cubic Fe7 Ni1 in Im-3m, No. 229 by r2SCAN meta-GGA → log moment slope with log volume 0.41, hydrostatic bulk modulus 191 GPa
Mn2Co2Ir2AlSi in P-4m2 by r2SCAN meta-GGA → bulk modulus 223 GPa
monoclinic Cs1 Ge2 La1 O6 in C2/c, No. 15 by r2SCAN meta-GGA → hole mass (at 19° from the normal to the ab plane) 2.9 m_e, hole mass (at 19° from a) 23 m_e, hole mass (along b) 24 m_e
cubic C12 Fe8 La21 Sn7 in Fm-3m, No. 225, 119Sn Mössbauer spectrum by r2SCAN meta-GGA → mean isomer shift against CaSnO3 or SnO2 1.87 mm/s
ZrCu2Ga3 in Cmmm by r2SCAN meta-GGA → interband ε2 (3 eV) 19, interband ε2 (5 eV) 10
BaSr2CrF8 in P-1 by r²SCAN+U → electrons per atom (filled shells, Ba 5p) 5.9, band centre from the valence band top (filled shells, Ba 5p) -11.53 eV, electrons per atom (filled shells, Cr 3d) 4.3, band centre from the valence band top (filled shells, Cr 3d) -1.03 eV, electrons per atom (filled shells, F 2p) 5.8, band centre from the valence band top (filled shells, F 2p) -4.53 eV
monoclinic MgCO3·3H2O in P2_1/c, No. 14 by r²SCAN+rVV10 → distance to the next valence band 0.00 eV
tetragonal Ca5 Si3 in I4/mcm, No. 140 by r²SCAN with spin–orbit coupling (remark: The undoped crystal's own electrons and holes change the coefficient by 10 μV/K or more up to 10²¹ per cm³ at 300 K, up to 10²¹ at 600 K and up to 10²¹ at 900 K, and the second set's often at heavier doping and lower temperature too. Those values, of which some even have their sign reversed, hang on the overlap, and on giving electrons and holes the same relaxation time. r2SCAN can close a real gap. HSE06 gives these bands no gap) → undoped conductivity over relaxation time (a, 300 K) 15 ×10¹⁸ per Ω m s, undoped conductivity over relaxation time (a, 600 K) 23 ×10¹⁸ per Ω m s, undoped conductivity over relaxation time (a, 900 K) 31 ×10¹⁸ per Ω m s, undoped conductivity over relaxation time (c, 300 K) 12 ×10¹⁸ per Ω m s, undoped conductivity over relaxation time (c, 600 K) 12 ×10¹⁸ per Ω m s, undoped conductivity over relaxation time (c, 900 K) 14 ×10¹⁸ per Ω m s
AgNiZn2 in P4/mmm by r2SCAN meta-GGA → resistivity at 300 K 8.1 μΩ cm
tetragonal Au1 Ir1 Sr4 in P4/mmm, No. 123, (101) face, slab thickness = 4.2 Å by DFT-LDA (remark: doubtful) → density of states within about 0.2 eV of the Fermi level 0.284 states/eV per atom
trigonal ordered YTe0.75Se0.25 in P-3m1, No. 164 by r²SCAN+rVV10 → volume 27.6 Å³ per atom
hexagonal Ga1 O3 Sc1 in P6_3cm, No. 185, at T = 300 K by r2SCAN meta-GGA → frequency below which heat is carried in 100 nm grains (50%) 110 cm-1, frequency below which heat is carried in 100 nm grains (90%) 252 cm-1